Computed values

* Hf1 N1 Ti1 (310) in Cmmm: r²SCAN specific surface energy 2.21 J m-2